[HSE06] wurtzite-stannite CdCu2SiS4: net magnetic moment = 0.00 μB per atom
[r²SCAN] Cr2GaNa3S6 [C2/m, no. 12]: net magnetic moment = 0.00 μB per atom
[r²SCAN+U] CeLiCs2I6 [Fm-3m, no. 225]: net magnetic moment = 0.10 μB per atom
[r²SCAN] Ca2GaIrO6 [P21/c]: net magnetic moment = 0.00 μB per atom
[optPBE-vdW] C6H16CoN10O8 [P-1, no. 2], biaxial ε_∥ = +3.6%, (001) plane: net magnetic moment = 0.07 μB per atom
[r²SCAN+D4] BaMn2Sb2 [I4/mmm] (remark: in its own antiferromagnetic order): net magnetic moment = 0.00 μB per atom
[HSE06] L21 SnCo2Mn, biaxial ε_∥ = +3%, (001) plane: net magnetic moment = 1.93 μB per atom [lab value: unstrained SnCo2Mn (Fm-3m): saturation moment per atom = 1.27 μB]
[r²SCAN] Fe7ZnN2 [I4/mmm, no. 139] (remark: doubtful: two programs disagree under PBEsol): net magnetic moment = 1.83 μB per atom
[r²SCAN] CrRhIr2 [Ama2]: net magnetic moment = 0.00 μB per atom
[r²SCAN] Ca6N3I2Br [P-3m1, no. 164]: net magnetic moment = 0.00 μB per atom
[r²SCAN+rVV10] Nb2SrO4 [Pbcm, no. 57]: net magnetic moment = 0.00 μB per atom
[r²SCAN+rVV10] ScYTe3 [P2/m, no. 10]: net magnetic moment = 0.00 μB per atom
[r²SCAN] Mn3NaSi3 [P63/m, no. 176] (remark: the magnetic order is undecided): net magnetic moment = 1.33 μB per atom
[r²SCAN+rVV10] ScReNi4 [F-43m]: net magnetic moment = 0.66 μB per atom
[r²SCAN+rVV10] Na2HgI4 [I-42m]: net magnetic moment = 0.00 μB per atom
[PBEsol] Ta2Co3Ga [P63/mmc]: net magnetic moment = 0.00 μB per atom